Computed values

Zn<sub>2</sub>HgCdTe<sub>4</sub> (space group Cm, #8)
functional: DFT (PBE)
unit cell volume: 526.7 Å³
number of formula units Z: 2

In3Te2S (space group I4/mmm)
functional: MACE-MPA-0 (machine-learned potential)
volume of the conventional unit cell (12 atoms): 348.4 Å³

V<sub>2</sub>In<sub>2</sub>O<sub>7</sub> (space group C2/m, #12)
functional: r²SCAN+U
unit cell volume (Z = 2): 294.1 Å³
volume per atom: 13.37 Å³

RuRh (space group P-3m1)
functional: DFT (r2SCAN)
cell volume (Z = 2): 54.52 Å³

TlCdCsCl<sub>6</sub> (space group P312, #149)
functional: DFT (PBEsol)
cell volume V (9 atoms): 305.0 Å³

A15 V3Ga (space group Pm-3n)
functional: HISS
conventional cell volume: 105.1 Å³
number of formula units Z: 2

W<sub>2</sub>VGe<sub>6</sub> (space group C2/m, #12)
functional: DFT (PBE)
unit-cell volume (Z = 2): 275.0 Å³

Al<sub>2</sub>Se<sub>2</sub>Te (space group I4<sub>1</sub>md, #109)
functional: rSCAN
volume of the unit cell: 576.5 Å³
number of formula units Z: 4

Zn<sub>3</sub>MgO<sub>4</sub> (space group Pm, #6)
functional: DFT (PBEsol)
unit-cell volume: 94.42 Å³
number of formula units Z: 1

Zn<sub>2</sub>Re<sub>6</sub>TaZr<sub>3</sub> (space group P3m1, #156)
functional: DFT (r2SCAN)
volume of the unit cell (Z = 1): 200.4 Å³

SrMg5Te6 (space group C2/m)
functional: PET-OMAD-S+D3(BJ) (machine-learned potential)
unit-cell volume (24 atoms): 625.9 Å³

SrCO3 (space group R3m)
functional: hybrid DFT (HSE06)
unit cell volume (hexagonal axes): 197.1 Å³
number of formula units Z: 3
volume per atom: 13.14 Å³

Ga<sub>3</sub>SiCN<sub>3</sub> (space group Pm, #6)
functional: DFT (r2SCAN)
volume of the conventional unit cell (8 atoms): 88.24 Å³

RhMoW<sub>6</sub> (space group Cmmm, #65)
functional: hybrid DFT (HSE06)
cell volume V: 248.2 Å³
number of formula units Z: 2
volume per atom: 15.51 Å³

AlGa<sub>2</sub>PAs<sub>2</sub> (space group Cm, #8)
functional: DFT (r2SCAN)
unit-cell volume: 263.3 Å³
number of formula units Z: 2
volume per atom: 21.94 Å³

beryllium (Be) (space group P6<sub>3</sub>/mmc, #194)
functional: PBE+D3
conventional cell volume: 14.86 Å³
number of atoms in the cell: 2
volume per atom: 7.430 Å³

Cd<sub>5</sub>STe<sub>3</sub>Se (space group P1, #1)
functional: hybrid DFT (HSE06)
unit cell volume: 318.2 Å³
number of formula units Z: 1
volume per atom: 31.82 Å³

Re<sub>2</sub>HfN<sub>6</sub> (space group C2/c, #15)
functional: r²SCAN+rVV10
unit cell volume: 552.2 Å³
number of formula units Z: 4
volume per atom: 15.34 Å³

Fe3CoPt4Ni4 (space group Pmm2)
functional: DFT (PBE)
volume of the unit cell (Z = 1): 155.2 Å³

MoVGe<sub>4</sub> (space group C2/m, #12)
functional: DFT (r2SCAN)
unit cell volume: 177.2 Å³
number of atoms in the cell: 12
volume per atom: 14.77 Å³

SnGeSiS<sub>6</sub> (space group Cc, #9)
functional: DFT (PBE)
cell volume (Z = 4): 927.0 Å³

CdCeCu2 (space group P63/mmc)
functional: DFT (PBEsol)
unit cell volume (8 atoms): 148.8 Å³
volume per atom: 18.61 Å³

olivine-type Mg<sub>2</sub>GeSe<sub>4</sub>
functional: r²SCAN+rVV10
unit-cell volume (28 atoms): 662.8 Å³

Pt2GeSn (space group Pmmn)
functional: DFT (PBEsol)
unit-cell volume: 147.5 Å³
number of formula units Z: 2